{"formula": "CoTiN (001) surface", "sg": "P4/nmm", "xc": "r2SCAN meta-GGA", "WF [eV]": 3.38}
{"formula": "CoGa2 (010) surface", "sg": "Fddd", "case": "t_film = 8.7 Å", "xc": "optPBE-vdW", "WF [eV]": 4.70}
{"formula": "NiAu2Zn2", "case": "(001)-cut slab, thickness: approx. 11 Å, indexing: ordered cell, substitution: Cu for outermost Zn", "xc": "DFT-LDA", "WF [eV]": 4.96}
{"formula": "In2SeS (100) surface", "sg": "P2/m", "case": "t_film = 13.9 Å", "xc": "optPBE-vdW", "WF [eV]": 5.46}
{"formula": "TiRu5Si4", "sg": "P4/mmm", "case": "(110) surface, 6.2 Å film", "xc": "r2SCAN meta-GGA", "WF [eV]": 4.79}
{"formula": "WMn2B2C (111) surface", "sg": "Cmmm", "xc": "r2SCAN meta-GGA", "WF [eV]": 4.57}
{"formula": "YAg2In", "sg": "Fm-3m", "case": "(110) surface", "xc": "r2SCAN meta-GGA", "WF [eV]": 3.82}
{"formula": "LaPtAuSi2", "sg": "P4/nmm", "case": "(100) surface, 6.5 Å film", "xc": "r2SCAN meta-GGA", "WF [eV]": 4.03}
{"formula": "LaNiSb (0001) surface", "sg": "P63/mmc", "case": "outermost layer La, subsurface NiSb", "xc": "r2SCAN meta-GGA", "WF [eV]": 2.86}
{"formula": "Au2Cu8Si", "case": "(100)-cut slab, thickness: approx. 13 Å, indexing: ordered cell, substitution: Li for outermost Au", "xc": "r2SCAN meta-GGA", "WF [eV]": 3.00}
{"formula": "SrHgSn (0001) surface", "sg": "P63mc", "case": "outermost layer half a layer of Sr, subsurface Sn", "xc": "r2SCAN meta-GGA", "WF [eV]": 2.39}
{"formula": "Pd6In2B", "sg": "P63mc", "case": "(10-10) surface", "xc": "DFT (PBEsol)", "WF [eV]": 4.44}